| compound | symmetry | case | theory | result |
|---|---|---|---|---|
| V4C3 | Cmmm | (010) surface, ending in V2C2 over V2C and, on the other side, ending in V2C over V2C2 | r2SCAN | average surface energy of the two slab faces 2.23 J m⁻²; mean tensile surface stress averaged over in-plane directions 3.5 N/m |
| In9Ir2Ba(0001) surface | P6/mmm | terminated by Ba (out of BaIr2In3) over 6 In and, on the other side, terminated by Ir2In3 (out of BaIr2In3) over 6 In | r2SCAN | average surface energy of the two slab faces 0.89 J m⁻²; mean tensile surface stress averaged over in-plane directions 0.8 N/m |
| GaZnLa(10-10) surface | P63/mmc | terminated by 2 La over ZnGa and, on the other side, terminated by ZnGa over ZnGa | r2SCAN | average surface energy of the two slab faces 1.38 J m⁻²; mean tensile surface stress averaged over in-plane directions 0.3 N/m |
| Ir4Sc5Si10(110) surface | P4/mbm | terminated by 2 Sc over 2 Si and, on the other side, terminated by 2 Si over ScSi4 | r2SCAN | average surface energy of the two slab faces 1.56 J m⁻²; mean tensile surface stress averaged over in-plane directions 2.8 N/m |
| YAB (YAl3B4O12) | - | (01-12)-oriented surface, terminated by O over YBO (out of YAlB2O2) and O and, on the other side, terminated by O over AlBO (out of YAlB2O2), O and O | r2SCAN | average surface energy of the two slab faces 1.29 J m⁻²; occupied surface-state energy referenced to the valence band top 0.93 eV; surface LUMO depth below the bulk conduction band minimum 0.51 eV; mean tensile surface stress averaged over in-plane directions 1.1 N/m |
| CaGa2S4 | Fddd | (010) surface, ending in S over 2 Ca and, on the other side, ending in S over Ga | r2SCAN | average surface energy of the two slab faces 0.60 J m⁻²; occupied surface-state energy referenced to the valence band top 0.41 eV; surface LUMO depth below the bulk conduction band minimum 0.14 eV; mean tensile surface stress averaged over in-plane directions 0.0 N/m |
| Cu7Si(110) surface | Fm-3m | terminated by 2 Cu (out of Cu3Si) over 4 Cu and, on the other side, terminated by CuSi (out of Cu3Si) over 4 Cu | r2SCAN | average surface energy of the two slab faces 1.71 J m⁻²; mean tensile surface stress averaged over in-plane directions 2.0 N/m |
| LaCaPS(10-17) surface | R3m | terminated by half a layer of Ca over S and, on the other side, terminated by half a layer of Ca over P | r2SCAN+rVV10 | average surface energy of the two slab faces 0.97 J m⁻²; occupied surface-state energy referenced to the valence band top 0.21 eV; mean tensile surface stress averaged over in-plane directions 0.3 N/m |